DFT results

Sr₅BaSSe₃Te₂ in Cm, -1.6% uniaxial strain along [100] by HSE06 → lowest optical phonon at the zone centre (negative if imaginary) 49.71 cm⁻¹
Ge₃Se₇ in Cc by r2SCAN → calculated least direct gap 1.61 eV
(111)-oriented rock-salt scandium phosphide surface, terminated by a half-occupied layer of P over Sc by r2SCAN → surface energy 2.1 J/m²
ordered Cd₀.₅Zn₀.₅Te in Cm by r²SCAN+rVV10 and r²SCAN → electron Frohlich coupling 0.271, electron polaron binding 6.1 meV, electron polaron mass 0.11 m_e, hole Frohlich coupling 0.538, hole polaron binding 12 meV, mean longitudinal polar phonon 23 meV
I4/mmm SrO2(001) on R-3m Sb2Te2Se(0001) by r²SCAN+rVV10 → work of separation 0.349 J/m², shortest distance across 3.33 Å, interface dipole -0.00479 eV
Ce3Pt3Bi4 in I-43d, Ge substituting for Bi, 1 in 16 by HSE06 → calculated widest gap near the Fermi level 0.563 eV, calculated gap between filled and empty levels 0.000 eV [measured: Ce3Pt3Bi4 (cubic Y3Au3Sb4 type, I-43d): band gap 0.01 eV (small hybridization gap, from transport, activation-type resistivity)]
CuBa₂O₂Br in R3̄m, at 300 K by r²SCAN+rVV10 → median free path (heat carriers) 21 nm, median speed (heat carriers) 1.9 km/s, median lifetime (heat carriers) 11 ps
In₂AlP₃ in P6₃22 by vdW-DF3-opt2 → formation energy 0.0 eV per atom
AuSrBaP in F4̄3m, at 300 K by r²SCAN+rVV10 → frequency below which heat is carried in 100 nm grains (50%) 73 cm-1, frequency below which heat is carried in 100 nm grains (90%) 168 cm-1
Fe₃Hf₂Sc in P4/mmm by r2SCAN → states at Fermi level with spin-orbit coupling 0.35 per eV per atom, cohesive energy with spin-orbit coupling 5.02 eV/atom
SrTa₂O₁₁P₂ in R3̄m, holes in the valence band by r²SCAN+SOC → Seebeck coefficient at 600 K (doping 1e+18 per cm³) 791 μV/K, Seebeck coefficient at 600 K (doping 1e+19 per cm³) 593 μV/K, Seebeck coefficient at 600 K (doping 1e+20 per cm³) 394 μV/K, Seebeck coefficient at 600 K (doping 1e+21 per cm³) 193 μV/K
GaMn₃Zr₂ in P6₃/mmc by r2SCAN → nearest neighbours (Mn–Mn) 2.60 Å, nearest neighbours (Mn–Ga) 2.61 Å, nearest neighbours (Zr–Mn) 2.95 Å
Ca4IrO6 in R-3c by r2SCAN → shear modulus 47.0 GPa, Young's modulus 125 GPa, Poisson ratio 0.33, density 5.32 g/cm³, hydrostatic bulk modulus 120 GPa, universal anisotropy index 1.4
Co₅Nb in Cmmm, on the lattice of NbIr5 by r2SCAN → lowest optical phonon at the zone centre (negative if imaginary) 72.37 cm⁻¹
SnMgSb₂ in I4̄2d by r²SCAN+rVV10 → shear modulus 18.1 GPa, Young's modulus 47.4 GPa, Poisson ratio 0.31, density 4.68 g/cm³, hydrostatic bulk modulus 42.1 GPa, universal anisotropy index 0.70
CsAuI6 in P-1 by r²SCAN+rVV10 → mean Bader basin volume (Cs) 38.5 Å³, mean Bader basin volume (Au) 24.7 Å³, mean Bader basin volume (I) 44.9 Å³